Simulation summary

With r2SCAN+rVV10, we obtain for CeAg₃Br₂Cl₆ (space group C2/m, no. 12) a product of resistivity and electron mean free path along the least favourable axis of 68.6 ×10⁻¹⁶ Ω m². With DFT (r2SCAN), we obtain for Pd₅SnAs (space group P4/mmm, no. 123) a product of resistivity and electron mean free path along the least favourable axis of 15.3 ×10⁻¹⁶ Ω m². With DFT (r2SCAN), we obtain for Ti₂Pt₃Cu₃ (space group R32, no. 155) a product of resistivity and electron mean free path along the least favourable axis of 31.7 ×10⁻¹⁶ Ω m². With DFT (r2SCAN), we obtain for Ba₂PaZrO₆ (space group P4/mmm, no. 123) a product of resistivity and electron mean free path along the least favourable axis of 179 ×10⁻¹⁶ Ω m² and a spin polarization of the current of -48 %. Calculations on Y₂PdCu (space group P2₁/m, no. 11) with DFT (r2SCAN) yield a product of resistivity and electron mean free path along the least favourable axis of 27.6 ×10⁻¹⁶ Ω m². Calculations on LaRhP (space group I41md) with DFT (r2SCAN) yield a product of resistivity and electron mean free path along the least favourable axis of 29.4 ×10⁻¹⁶ Ω m². Calculations on Mg₄In₂Sn₃ (space group P1̄, no. 2) with DFT (r2SCAN) yield a product of resistivity and electron mean free path along the least favourable axis of 13.5 ×10⁻¹⁶ Ω m². Calculations on U3CrSb5 (space group P63/mcm) with DFT (r2SCAN) yield a product of resistivity and electron mean free path along the least favourable axis of 42.5 ×10⁻¹⁶ Ω m² and a spin polarization of the current of -63 %. Calculations on Zr2Cu3 (space group P4/nmm) with DFT (r2SCAN) yield a product of resistivity and electron mean free path along the least favourable axis of 44.5 ×10⁻¹⁶ Ω m². Calculations on CrNiRhPt (space group Pmmm, no. 47) with DFT (r2SCAN) yield a product of resistivity and electron mean free path along the least favourable axis of 7.52 ×10⁻¹⁶ Ω m² and a spin polarization of the current of 50 %. With DFT (r2SCAN), we obtain for Ti₄IrPd (space group P4/mmm, no. 123) a product of resistivity and electron mean free path along the least favourable axis of 28.1 ×10⁻¹⁶ Ω m². With DFT (r2SCAN), we obtain for SrNiPd₂In₄ (space group R3̄m, no. 166) a product of resistivity and electron mean free path along the least favourable axis of 42.0 ×10⁻¹⁶ Ω m². With DFT (r2SCAN), we obtain for Sr₂AuZn₄Ge₃ (space group P4̄m2, no. 115) a product of resistivity and electron mean free path along the least favourable axis of 48.7 ×10⁻¹⁶ Ω m². With DFT (r2SCAN), we obtain for NbCrSi (space group Pnma, no. 62) a product of resistivity and electron mean free path along the least favourable axis of 57.1 ×10⁻¹⁶ Ω m². Calculations on HoZn₂ (space group Imma, no. 74) with DFT (r2SCAN) yield a product of resistivity and electron mean free path along the least favourable axis of 18.6 ×10⁻¹⁶ Ω m². Calculations on LaMgRhSn₂ (space group P4/nmm, no. 129) with DFT (r2SCAN) yield a product of resistivity and electron mean free path along the least favourable axis of 50.9 ×10⁻¹⁶ Ω m².